Ba₂AgC [P1̄, no. 2] / r2SCAN / enthalpy of formation: -0.13 eV atom⁻¹
Li2CuVO4 [I-42m] / r2SCAN+U / enthalpy of formation: -2.09 eV atom⁻¹
Zn3Cd2S2Te3 [Cm] / PET-OMAD-S+D3(BJ) (machine-learned potential) / enthalpy of formation: -0.46 eV atom⁻¹
HfTiNbAu [P4mm] / PBEsol / enthalpy of formation: -0.29 eV atom⁻¹
carbon disulfide [Pnma, no. 62] / LDA / enthalpy of formation: 0.36 eV atom⁻¹
Sr₁₁GeV₂₄O₇₂ [Pm, no. 6] / r2SCAN / enthalpy of formation: -2.77 eV atom⁻¹
zinc bromide [I4₁/acd, no. 142] / PBE0 (remark: it relaxed far from the starting structure) / enthalpy of formation: -1.08 eV atom⁻¹ [measured: formation enthalpy -328 kJ/mol (298 K)]
HfGeBr6 [C2/m] / r2SCAN+rVV10 / enthalpy of formation: -1.17 eV atom⁻¹
RuIrNi₃Al₅ [P1̄, no. 2], P-1 order with 33% unlike pairs / PET-OMat-S (machine-learned potential) / enthalpy of formation: -0.56 eV atom⁻¹
CsAlTe2 [C2] / SOGGA / enthalpy of formation: -0.71 eV atom⁻¹
Y₆AlTe₂ [P6̄2m, no. 189] / r2SCAN+SOC (remark: doubtful: it includes the strain energy of another functional's geometry) / enthalpy of formation: -0.80 eV atom⁻¹
Cu₂HgO [I4₁/amd, no. 141] / r2SCAN / enthalpy of formation: -0.34 eV atom⁻¹
ordered FeSi₀.₂₅Ge₀.₇₅ [Im3̄m, no. 229] / HSE06 (remark: doubtful: it includes the strain energy of another functional's geometry) / enthalpy of formation: 0.50 eV atom⁻¹
Al₂B₂PAs₃ [Cm, no. 8] / r2SCAN / enthalpy of formation: -0.18 eV atom⁻¹
Sc₄Pt₃ [R3̄m, no. 166] / r2SCAN / enthalpy of formation: -1.20 eV atom⁻¹
Nb₅Rh [Cmmm, no. 65] / r2SCAN / enthalpy of formation: -0.19 eV atom⁻¹
double perovskite Tb₂NiMnO₆ / r2SCAN+U / enthalpy of formation: -2.89 eV atom⁻¹
RuV₄S₈ [P6₃/mmc, no. 194] / r2SCAN / enthalpy of formation: -1.03 eV atom⁻¹
Nb₃Fe₈Ir [P3m1, no. 156] / r2SCAN / enthalpy of formation: -0.07 eV atom⁻¹
Ta₂ReB₂ [P4/mbm, no. 127] / r2SCAN / enthalpy of formation: -0.77 eV atom⁻¹
La2SbO2 [I4/mmm] / r2SCAN / enthalpy of formation: -2.95 eV atom⁻¹
RbZnNpS3 [Cmcm] / r2SCAN+rVV10 / enthalpy of formation: -1.59 eV atom⁻¹
Cd₂HgO₃ [R3̄m, no. 166] / r2SCAN+D3(BJ)-ATM / enthalpy of formation: -1.00 eV atom⁻¹
Ba3MgMn6Cu2As6Te2 [P3m1] / r2SCAN / enthalpy of formation: -0.77 eV atom⁻¹